Calculated properties

At the r²SCAN level, rhombohedral Zr3C2 [R-3m] shows an E_above_hull of 33 meV/atom, a cohesive energy of the solid of 7.31 eV/atom, a density of states at the Fermi energy of 0.42 per eV per atom, a band value of the electronic specific heat coefficient of 5.00 mJ/(mol K²) and a ρ of 6.29 g cm⁻³. According to r²SCAN, bromapatite (Ca5(PO4)3Br) has a heat capacity C_v at 50 K of 67 J/(mol K), a heat capacity C_v at 100 K of 176 J/(mol K), a heat capacity C_v at 200 K of 302 J/(mol K), a heat capacity C_v at 298 K of 370 J/(mol K), a heat capacity C_v at 600 K of 464 J/(mol K) and a heat capacity C_v at 1000 K of 500 J/(mol K). At the PBEsol+DMFT level, the (110) surface of HfCoNiGa [F-43m] (4.2 Å film) shows an electronic specific heat coefficient of 8.780 mJ/(mol K²). According to r²SCAN+rVV10, trigonal SrMg2As2 [P-3m1] has a heat capacity C_v at 50 K of 32.0 J/(mol K), a heat capacity C_v at 100 K of 75.0 J/(mol K), a heat capacity C_v at 200 K of 107.5 J/(mol K), a heat capacity C_v at 298 K of 116.5 J/(mol K), a heat capacity C_v at 600 K of 122.5 J/(mol K) and a heat capacity C_v at 1000 K of 124.0 J/(mol K). At the r²SCAN level, Rb3Na2OsO6 [C2/m] shows an E_above_hull of 34 meV/atom, a cohesive energy of the solid of 3.97 eV/atom, a density of states at the Fermi energy of 0.13 per eV per atom, a band value of the electronic specific heat coefficient of 3.8 mJ/(mol K²), a ρ of 5.23 g cm⁻³ and a SOC-corrected formation energy of -1.505 eV/atom. At the r²SCAN level, monoclinic Cu2ZnSiTeSe3 [Cm] shows a vibrational entropy at 50 K of 39.2 J/(mol K), a vibrational entropy at 100 K of 108.0 J/(mol K), a vibrational entropy at 200 K of 215.2 J/(mol K), a vibrational entropy at 298 K of 287.2 J/(mol K), a vibrational entropy at 600 K of 421.6 J/(mol K) and a vibrational entropy at 1000 K of 522.4 J/(mol K). At the r²SCAN level, Ca4Ga2Ge5 [P2/m] shows an E_above_hull of 62 meV/atom, a cohesive energy of the solid of 3.60 eV/atom, a density of states at the Fermi energy of 0.23 per eV per atom, a band value of the electronic specific heat coefficient of 5.9 mJ/(mol K²) and a ρ of 4.35 g cm⁻³. According to PBEsol+DMFT, Zr3Pd2Ni2P4 [Pm] has an electronic specific heat coefficient of 5.97 mJ/(mol K²).